DFT results

YHf5S8 in Cm, monoclinic / revTPSS / unit cell volume: 553.6 Å³ / number of atoms in the cell: 28
Pd4Ag in R-3m, rhombohedral / AM05 / conventional cell volume (hexagonal axes): 222.7 Å³ / number of formula units Z: 3 / volume per atom: 14.85 Å³
ordered Al0.5Ga0.5P in P-4m2, tetragonal / DFT (PBE) / cell volume V (4 atoms): 83.62 Å³
zinc-blende gallium(III) arsenide in F-43m, cubic / DFT (r2SCAN) / cell volume V (Z = 4): 183.2 Å³
Bi8Cu7S15 in Pm / DFT (r2SCAN) / volume of the unit cell (Z = 1): 702.0 Å³
Ag8Co in I4/mmm, tetragonal / DFT (PBEsol) (remark: not the ground state) / volume of the unit cell (18 atoms): 289.3 Å³
SiSSe in I2_12_12_1, orthorhombic / DFT (LDA) / unit cell volume: 270.6 Å³ / number of formula units Z: 4
RuNiAl2 in P4/mmm / optB86b-vdW / volume of the conventional unit cell: 50.91 Å³ / number of formula units Z: 1
Zn3S2Se in P3m1 / Stillinger-Weber (force field) / cell volume V (6 atoms): 125.2 Å³
ScAl2Si in I4/mmm / DFT (r2SCAN) / cell volume: 133.2 Å³ / number of formula units Z: 2
Ra2MnReO6 in R-3m / DFT (r2SCAN) / unit-cell volume (hexagonal axes): 871.2 Å³ / number of atoms in the cell: 60 / volume per atom: 14.52 Å³
KLu2NbO6 in R3, rhombohedral / HSE03+SOC / conventional cell volume (hexagonal axes): 423.8 Å³ / number of atoms in the cell: 30 / volume per atom: 14.13 Å³
Pt4B3 in C2/c, monoclinic / DFT (r2SCAN) / cell volume V: 352.8 Å³ / number of atoms in the cell: 28
Hf3Ti3NiAl2 in Amm2, orthorhombic / RPBE / unit cell volume: 332.9 Å³ / number of atoms in the cell: 18
KAcPo2 in P3m1, trigonal / r2SCAN+rVV10 / conventional cell volume: 195.8 Å³ / number of formula units Z: 1
PbPoO3 in R3c, rhombohedral / DFT (r2SCAN) / conventional cell volume (hexagonal axes): 493.2 Å³ / number of formula units Z: 6
Sc2AuSi2 in C2/m, monoclinic / DFT (r2SCAN) / unit cell volume (20 atoms): 355.6 Å³
TaMoWAl in I4/mmm, tetragonal / MACE-MPA-0 (machine-learned potential) / unit-cell volume (16 atoms): 259.3 Å³
ordered Ga0.875Al0.125Sb in R3m, rhombohedral / DFT (r2SCAN) / volume of the conventional unit cell (hexagonal axes, 48 atoms): 1388 Å³
CdZn3S4 in P3m1 / DFT (r2SCAN) / unit cell volume: 167.4 Å³ / number of atoms in the cell: 8
cubic aluminium nitride in F-43m, cubic / TM / cell volume (8 atoms): 83.30 Å³ / volume per atom: 10.41 Å³
HfZr3SnO10 in R3m, rhombohedral / DFT (PBEsol) / conventional cell volume (hexagonal axes): 486.9 Å³ / number of formula units Z: 3
K2Ba2SbBi in P4mm, tetragonal / PET-OMAD-S (machine-learned potential) / cell volume V: 290.8 Å³ / number of formula units Z: 1
HfTaN in Cmmm, orthorhombic / DFT (PBEsol) / conventional cell volume (Z = 4): 169.6 Å³
Mn7ScS8 in Fm-3m, cubic / DFT (r2SCAN) / unit cell volume (64 atoms): 1112 Å³
Rb2Ta3MoO12 in R-3m, rhombohedral / DFT (r2SCAN) / unit cell volume (hexagonal axes, 54 atoms): 848.3 Å³
Mn4GaGe in Cmcm / DFT (r2SCAN) / conventional cell volume (Z = 4): 372.7 Å³
NaSr4N2I3 in R-3m, rhombohedral / r2SCAN+rVV10 / conventional cell volume (hexagonal axes, Z = 3): 822.0 Å³
Ta2Nb5 in I4/mmm, tetragonal / r2SCAN+D3(BJ)+SOC / volume of the conventional unit cell (Z = 2): 248.2 Å³
SnSbSe2S2 in P-3m1, trigonal / r2SCAN+rVV10 / cell volume: 596.2 Å³ / number of atoms in the cell: 24
Zn2Hg4Se3S3 in P1, triclinic / Stillinger-Weber (force field) / cell volume V (12 atoms): 296.6 Å³ / volume per atom: 24.72 Å³
sodium trihydrogen selenite in P2_1/c, monoclinic / DFT (PBE) / cell volume V: 315.1 Å³ / number of formula units Z: 2